Pt10InPb (space group Pmmm) by HSE06 -> mean density of states in a window of roughly ±0.4 eV centred on E_F 0.632 states/eV per atom
Al₄NaO₂₇Re₄W₃ (space group Pmc2₁, orthorhombic), (100) face by r²SCAN -> surface energy σ 1.0 J m⁻²
YGaO3 (space group R3c) by PET-OMAD-S (machine-learned potential) -> volume 11 Å³/atom
Ba₃FH₂Lu₃O₆ (space group C2, monoclinic) by r²SCAN -> electronic contribution to the dielectric constant from r2SCAN 3.91
LaPd3Ge2 (space group P63/mmc) by r²SCAN -> density of electronic states at ε_F 0.43 per eV per atom
Ir₃Si(101) with a Pt(100) overlayer by r2SCAN+rVV10 -> work of separation per unit area 4.55 J m⁻², closest atomic contact across the interface 2.35 Å, ΔΦ (Pt relative to Ir₃Si) 0.687 eV
S₃Si₂TeY₆ (space group C2/m, monoclinic) by r²SCAN -> unscreened free-carrier plasma energy ħω_p 3.53 eV, minimum Drude plasma frequency over polarization directions 2.80 eV, lowest bulk plasmon energy 16.39 eV, opaque-surface solar absorptance α_sol 61 %, light transmittance τ_v of a 10 nm layer 48 %, hyperbolic bandwidth 0.00 eV
Cs3Mg2Br5Cl2 (space group I4/mmm) by r2SCAN+rVV10 -> absolute value of eQV_zz/h at the chlorine nucleus 9.75 MHz, highest pure quadrupole resonance frequency of chlorine 4.87 MHz
orthorhombic Bi₂O₉SrTa₂ (space group Cmc2₁, orthorhombic), (100) face, terminated by a half-occupied layer of O, with Bi beneath, from the bulk band edges by r²SCAN -> surface IP 8.0 eV
C₁₀H₁₄O₂ (space group Cc, monoclinic) by r2SCAN+rVV10 -> electron DOS effective mass 14 m₀, effective density of states in the conduction band at 300 K 1.3e+21 cm⁻³, gap to the next-higher conduction band 0.01 eV, valence-band hole effective mass 6.4 m₀, m*_DOS,h 8.3 m₀, effective density of states in the valence band at 300 K 5.9e+20 cm⁻³
Au₄In₂K (space group I4/mcm, tetragonal) by r²SCAN -> interband part of Im ε(ω) at a photon energy of 3 eV 8.0, interband part of Im ε(ω) at a photon energy of 5 eV 3.6
AuGeP (space group R3m, rhombohedral) by r²SCAN -> ΔH_f -0.1 eV/atom
Rh(001)/SnO₂(100) stack by r2SCAN+rVV10 (remark: this method failed a lab check: a work of adhesion's change between two substrates) -> interface separation energy 2.22 J m⁻², metal–substrate work of adhesion W_a (not exceeding 2σ_metal) 2.22 J m⁻², wetting angle θ 106 °
CaN₂OW (space group P1, triclinic) by r²SCAN (remark: signs depend on the cell's orientation) -> piezoelectric modulus e31 -1.56 C/m², piezoelectric modulus e32 -2.54 C/m², piezoelectric modulus e33 -4.65 C/m², piezoelectric modulus e34 0.47 C/m², piezoelectric modulus e35 -0.80 C/m², piezoelectric modulus e36 -0.51 C/m²
I₄K₃Ra (space group P6₃/mmc, hexagonal) by r2SCAN+rVV10 -> interstitial electron count per f.u. 0.09
CeKLi₂Sb₂ (space group P3̄m1, trigonal) by r2SCAN+rVV10 -> volume 28 Å³/atom
Ag(100)/BaZnF₄(010), coincidence cell 2 by r2SCAN+rVV10 with HSE06 band edges (remark: this method failed a lab check: a barrier's change between two metals on one substrate) -> electron Schottky barrier 1.64 eV, hole Schottky barrier 5.52 eV
CNiV (space group P6̄2m, hexagonal) by PBEsol -> magnetization M 0.0 μB per atom
Ag₄BaBr₆ (space group I4̄2m, tetragonal) by r2SCAN+rVV10 (remark: has imaginary modes) -> lowest phonon frequency ω_min (imaginary shown as negative) -22 cm⁻¹, max. phonon frequency 186 cm⁻¹, maximum longitudinal phonon frequency at the Gamma point 186 cm⁻¹
CrCs₂H₆Li (space group P3̄m1, trigonal), ferromagnetic (101̄1) sheets with alternating magnetization by r²SCAN -> crystal density 3.242 g/cc, average nearest-neighbor distance 2.055 Å
BaHg (space group Pm3̄m, cubic) by r²SCAN -> shear modulus of elasticity 15 GPa, E 38 GPa
Cl₅Cs₂MoS (space group I4mm, tetragonal) by HSE06 -> largest unsigned sphere-projected magnetic moment among molybdenum sites 0.77 Bohr magnetons, largest unsigned sphere-projected magnetic moment among sulfur sites 0.16 Bohr magnetons
GaMgO₄Sc (space group Imma, orthorhombic) by r²SCAN -> zz component of the Mg electric-field-gradient tensor in its principal axis system 0.57 ×10²¹ V/m², EFG asymmetry parameter η at the Mg site 0.36, absolute value of eQV_zz/h at the magnesium nucleus 2.74 MHz, highest pure quadrupole resonance frequency of magnesium 0.801 MHz, zz component of the Sc electric-field-gradient tensor in its principal axis system -1.20 ×10²¹ V/m², EFG asymmetry parameter η at the Sc site 0.87
AlAuDy (space group Pnma, orthorhombic) by r²SCAN -> zz component of the Al electric-field-gradient tensor in its principal axis system 1.70 ×10²¹ V/m², EFG asymmetry parameter η at the Al site 0.24, absolute value of eQV_zz/h at the aluminum nucleus 6.02 MHz, highest pure quadrupole resonance frequency of aluminum 1.78 MHz